Calculated properties

formula, space group, system, functional, remark, result
trigonal Ba6PdAg (10-10) surface, P-31c, a half layer of Ba4Pd2 termination above Ba4Ag, DFT (r2SCAN), -, work function 2.35 eV
Co23B6, Fm-3m, -, DFT (r2SCAN), -, highest mode slope 4.3 cm-1/GPa; highest mode Gruneisen parameter 1.73; least Gruneisen parameter of modes from 50 cm-1 0.26; bulk modulus 235 GPa
tetragonal InGaAs2(100) [zincblende (110)] covered by rhombohedral KLaS2(10-14), -, -, r2SCAN+rVV10, -, work of separation 0.57 J/m²; shortest distance across 2.63 Å; interface dipole -1.41 eV
monoclinic Li4Sr3Ge2N6, C2/m, -, DFT (r2SCAN), -, hole mass (along b) 0.62 m_e; hole mass (at 35° from a) 0.90 m_e; hole mass (at 35° from the normal to the ab plane) 12 m_e
rhombohedral ScAgSSe, R3m, -, hybrid DFT (HSE06), -, lattice constant a 3.863 Å; lattice constant c 20.89 Å; density 4.867 g/cm³; mean distance to the nearest neighbour 2.553 Å
tetragonal BeAuVO4, I-4, on the lattice of BeAgVO4, hybrid DFT (HSE06), -, theoretical band gap 2.37 eV
α-Li3N(10-10) covered by fcc Ag(110), -, -, r2SCAN+rVV10, -, shortest distance across 2.28 Å; interface dipole 1.57 eV
monoclinic BiIrTe, P21/c, -, r2SCAN+rVV10, -, mean Bader charge (Bi) 0.51 e; mean Bader charge (Ir) -0.59 e; mean Bader charge (Te) 0.08 e
monoclinic La5Se5S2, C2/m, -, r2SCAN+rVV10, -, resistivity times mean free path along worst axis 234 ×10⁻¹⁶ Ω m²
orthorhombic Ni4Nb2O9, Pbcn, at 600 K, r2SCAN+U, -, cubic forces at classical thermal displacements percent of harmonic 22; four phonon percent of heat carrying phonons scattering 8; tunnelling percent of conductivity 29
triclinic Cr2SnF8, P-1, compare: mixture, RPBE against the same mixture relaxed again, -, energy in RPBE above the mixture of its competing phases -4 meV per atom
monoclinic Li2CaUSe4, P2/m, -, DFT (r2SCAN), -, electron mass (along c) 2.0 m_e; electron mass (along b) 2.3 m_e
cubic Ba4Os6O18Cl, I23, -, DFT (r2SCAN), -, net magnetic moment 0.00 μB per atom
rhombohedral Bi3Cu9Cd3SnS13, R3, temperature: 300, DFT (r2SCAN), -, lattice thermal conductivity in its best direction at 300 K by the Boltzmann equation in r2SCAN 0.83 W/(m K); mean lattice thermal conductivity with one isotope of each element at 300 K by the Boltzmann equation in r2SCAN 0.79 W/(m K); share of the heat-carrying phonons' scattering that is by four-phonon collisions at 300 K by the Boltzmann equation in r2SCAN 14.6 %; free path beyond which half of the heat is carried at 300 K by the Boltzmann equation in r2SCAN 35.5 nm; lattice thermal conductivity along a at 300 K by the Boltzmann equation in r2SCAN 0.78 W/(m K); lattice thermal conductivity along b at 300 K by the Boltzmann equation in r2SCAN 0.78 W/(m K)
monoclinic Ca4Au5Si2, P2/m, -, DFT (r2SCAN), -, states at the Fermi level 0.38 per eV per atom
Tl2MgBrCl3, Immm, -, r2SCAN+rVV10, -, electron mass (along a) 0.34 m_e; electron mass (along b) 0.53 m_e; electron mass (along c) 45 m_e
Ba2Si2Te, Fd-3m, -, DFT (r2SCAN), -, formation energy -0.88 eV per atom
tetragonal La2RuPt3P4, P-4m2, "substitutional Sc impurity at the La site (Sc_La), 1 in 8", BLYP, -, density of states within about 0.4 eV of the Fermi level 0.481 states/eV per atom
monoclinic Cu2CoSiO5, C2/m, -, r2SCAN+U, without LO-TO splitting, highest zone-center phonon frequency 965 cm⁻¹
orthorhombic Sc2Ni5Cu5, Pmmm, "substitutional Hf impurity at the Sc site (Hf_Sc) (next to 10 Cu and 8 Ni), 1 in 4", DFT-LDA, -, density of states within about 0.4 eV of the Fermi level 0.721 states/eV per atom
rhombohedral B4C (01-12) surface, -, B termination above 2 B, DFT (r2SCAN), -, surface energy 2.51 J/m²
tetragonal HgZn2Se3, P42/mnm, -, DFT (r2SCAN), -, net magnetic moment 0.00 μB per atom
Ag2V2O7, Fdd2, -, r2SCAN shifted to the HSE06 gap, -, theoretical onset above band gap 0.04 eV; onset of direct absorption at 10 per μm 1.96 eV; direct absorption at 589 nm 43 per μm; efficiency of an ideal solar cell 0.5 μm thick by direct absorption 21.3 %
orthorhombic TaSi, Cmcm, -, DFT (PBEsol), -, lowest optical phonon at the zone centre (negative if imaginary) 137.1 cm⁻¹